DFT results

ThTe2Cl2 in C2/m | r²SCAN+rVV10 | total DOS at the Fermi energy calculated with SOC: 0.20 per eV per atom
monoclinic barium lanthanum telluride BaLa$_4$Te$_5$ in C2/m | r²SCAN+rVV10 | total DOS at the Fermi energy calculated with SOC: 0.60 per eV per atom
tetragonal WPt$_{12}$In$_3$ intermetallic in P4/mmm | DFT-r2SCAN | total DOS at the Fermi energy calculated with SOC: 0.50 per eV per atom
CuAl2-type Ta2Ni in I4/mcm | DFT-r2SCAN | total DOS at the Fermi energy calculated with SOC: 0.88 per eV per atom | cohesion energy calculated with SO coupling: 6.79 eV per atom
monoclinic Ti$_4$Pt$_2$Zn$_5$ intermetallic in P2/m | DFT-r2SCAN | total DOS at the Fermi energy calculated with SOC: 0.51 per eV per atom | cohesion energy calculated with SO coupling: 3.75 eV per atom
tetragonal La$_6$AuZn intermetallic in I4/mmm | DFT-r2SCAN | total DOS at the Fermi energy calculated with SOC: 0.82 per eV per atom
rock-salt americium monotelluride | r²SCAN+rVV10 | total DOS at the Fermi energy calculated with SOC: 0.33 per eV per atom
cubic Y$_{12}$Pd$_6$Sn intermetallic in Im-3 | DFT-r2SCAN | total DOS at the Fermi energy calculated with SOC: 0.66 per eV per atom
tetragonal Au$_4$Zn$_3$Ga intermetallic in I4/mmm | DFT-r2SCAN | total DOS at the Fermi energy calculated with SOC: 0.22 per eV per atom
cubic Sr$_2$Ca$_6$Ir intermetallic in Fm-3m | DFT-r2SCAN | total DOS at the Fermi energy calculated with SOC: 0.81 per eV per atom
orthorhombic NiPd$_5$Au$_2$ intermetallic in Pbam | DFT-r2SCAN | total DOS at the Fermi energy calculated with SOC: 0.67 per eV per atom
hexagonal Th$_7$Ni$_3$ intermetallic in P6$_3$mc | DFT-r2SCAN | total DOS at the Fermi energy calculated with SOC: 1.05 per eV per atom
hexagonal LaMgIr intermetallic in P-62m | DFT-r2SCAN | total DOS at the Fermi energy calculated with SOC: 0.55 per eV per atom | cohesion energy calculated with SO coupling: 4.60 eV per atom
Hf5VN6 in C2/m | DFT-r2SCAN | total DOS at the Fermi energy calculated with SOC: 0.34 per eV per atom | cohesion energy calculated with SO coupling: 7.07 eV per atom
La6SbP2Te3 in C2/m | r²SCAN+rVV10 | total DOS at the Fermi energy calculated with SOC: 0.39 per eV per atom
tetragonal AgGaSn intermetallic in P4/nmm | DFT-r2SCAN | total DOS at the Fermi energy calculated with SOC: 0.36 per eV per atom